First-principles data

LiMgSCl (P4/nmm) was studied in PBEsol, harmonic, where its ω_upper/ω_lower for the first phonon band gap (PBEsol, 1 if none) equals 1, its ZPE (PBEsol) equals 39.2 meV atom⁻¹, its vibrational entropy at 298 K (PBEsol) equals 109.6 J/(mol K) and its PBEsol harmonic phonon heat capacity C_V at 298 K equals 90.8 J/(mol K).
Within PET-MAD corrected by r2SCAN, by thermodynamic integration, CuBe (Pm-3m) is found to have a temperature of fusion (T_fus) of 1312 K, a heat of fusion by a potential corrected by DFT of 33.8 kJ/mol and a ΔV/V on melting (DFT-corrected MLIP) of 5.5 %.